Calculated properties

Compound  Method  Remark  Threshold shift [V]  Added thickness [Å]  Energy per cation from its crystalline oxide [eV]
amorphous SiO2/HfO2 with an oxide layer of 75% Ba and 25% Bi  r2SCAN  a learned potential made the glass  -1.26  3.12  -1.20